Simulation summary

## Y3GeO5(OH)3 [P2_1/m, #11]
r²SCAN results
hole mass (along b): 0.92 m_e
hole mass (along a): 4.3 m_e

## CsPrCdTe3 [Cmcm]
r2SCAN+rVV10 results
hole mass (along a): 0.22 m_e
hole mass (along c): 1.8 m_e
hole mass (along b): 1.8 m_e

## Ag8Cr3O12I2 [P6_3/m, #176]
r²SCAN results
hole mass (in the ab plane): 2.4 m_e
hole mass (along c): 2.3 m_e

## C24H12Cl4O8S8 [C2/m]
r2SCAN+rVV10 results
hole mass (along b): 23 m_e
hole mass (at 6° from the normal to the bc plane): 24 m_e

## Pu2VCl8 [C2/m, #12]
r2SCAN+U+rVV10 results
hole mass (along b): 2.9 m_e

## KTiBr4 [P-1, #2]
r2SCAN+U+rVV10 results
hole mass (along c): 1.2 m_e
hole mass (at 13° from the normal to the bc plane): 5.4 m_e

## ZnMnO3 [R-3, #148]
r2SCAN+U results
hole mass (in the ab plane): 2.9 m_e
hole mass (along c): 2.8 m_e

## Rb3ICl2 [P-3m1, #164]
r2SCAN+rVV10 results
hole mass (in the ab plane): 2.2 m_e

## Ag3ReBr7 [Cm, #8]
r2SCAN+rVV10 results
hole mass (along b): 2.9 m_e
hole mass (at 3° from [10−1]): 3.2 m_e
hole mass (at 25° from the normal to the ab plane): 5.3 m_e

## Rb3P2Cl9 [P-3m1, #164]
r2SCAN+rVV10 results
hole mass (in the ab plane): 1.4 m_e
hole mass (along c): 0.45 m_e

## Na2LiTiCl6 [P1]
r2SCAN+U results
hole mass (at 4° from [1−11]): 8.1 m_e
hole mass (along [1−1−1]): 9.6 m_e
hole mass (at 2° from [11−1]): 26 m_e

## AgZnInSe3 [Cm, #8]
r2SCAN+rVV10 results
hole mass (along b): 0.26 m_e
hole mass (along c): 1.7 m_e
hole mass (normal to the bc plane): 22 m_e

## CaAcAsTe [R3m, #160]
r2SCAN+rVV10 results
hole mass (in the ab plane): 0.80 m_e
hole mass (along c): 0.66 m_e

## Sr14Sn3As12 [R3]
r2SCAN+rVV10 results
hole mass (in the ab plane): 6.1 m_e
hole mass (along c): 1.6 m_e

## Cs2RbHg2Br7 [I4/mmm, #139]
r2SCAN+rVV10 results
hole mass (in the ab plane): 0.64 m_e

## descloizite (PbZnVO4(OH))
r²SCAN results
hole mass (along a): 1.6 m_e
hole mass (along b): 2.7 m_e
hole mass (along c): 3.5 m_e

## CrMoF6 [R-3, #148]
r2SCAN+U results
hole mass (in the ab plane): 18 m_e
hole mass (along c): 7.6 m_e

## Al2AmS4 [Cccm, #66]
r²SCAN results
hole mass (along b): 20 m_e
hole mass (along c): 27 m_e
hole mass (along a): 31 m_e

## NaHfO(PO4) [C2/c, #15]
r²SCAN results
hole mass (along c): 0.31 m_e

## Mg2AsI [R-3m, #166]
r2SCAN+rVV10 results
hole mass (in the ab plane): 0.46 m_e
hole mass (along c): 16 m_e

## Ca2ZrSi4O12 [P2_1/m, #11]
r²SCAN results
hole mass (normal to the ab plane): 2.4 m_e
hole mass (along a): 7.2 m_e
hole mass (along b): 12 m_e

## La2Th2O7 [P-4m2, #115]
r²SCAN results
hole mass (in the ab plane): 4.7 m_e
hole mass (along c): 3.3 m_e

## RbLiSnO2 [C2/m, #12]
r2SCAN+rVV10 results
hole mass (along b): 1.7 m_e
hole mass (at 11° from c): 2.1 m_e
hole mass (at 11° from the normal to the bc plane): 3.7 m_e

## CoRe2O8·4H2O [P-1, #2]
r2SCAN+U+rVV10 results
hole mass (at 15° from b): 48 m_e

## KZnP [P6_3/mmc, #194]
r²SCAN results
hole mass (in the ab plane): 0.31 m_e
hole mass (along c): 7.2 m_e

## Li2WBr6 [R-3]
r2SCAN+U+rVV10 results
hole mass (in the ab plane): 1.7 m_e
hole mass (along c): 3.4 m_e

## Mg2Co3O8 [P6_3mc, #186]
r2SCAN+U results
hole mass (in the ab plane): 6.5 m_e
hole mass (along c): 25 m_e

## SnWF5 [C2/c]
r2SCAN+U results
hole mass (at 5° from the normal to the bc plane): 4.1 m_e
hole mass (along b): 10 m_e
hole mass (at 5° from c): 11 m_e

## K3PrHo2Te6 [C2/m, #12]
r2SCAN+rVV10 results
hole mass (along a): 0.38 m_e
hole mass (along b): 0.38 m_e
hole mass (normal to the ab plane): 2.2 m_e

## Cs2ZnCoO4 [Fddd, #70]
r2SCAN+U results
hole mass (along a): 4.0 m_e
hole mass (along c): 9.6 m_e
hole mass (along b): 26 m_e

## Rb3Sc2Cl9 [R-3c]
r2SCAN+rVV10 results
hole mass (in the ab plane): 1.8 m_e
hole mass (along c): 2.5 m_e

## LiPaVS4 [Imma]
r²SCAN results
hole mass (along a): 1.8 m_e
hole mass (along b): 13 m_e
hole mass (along c): 21 m_e